Calculations on Na2TaNbO4 (No. 187) with HSE06 yield a cell volume of 86.96 Å³ and a number of formula units Z of 1.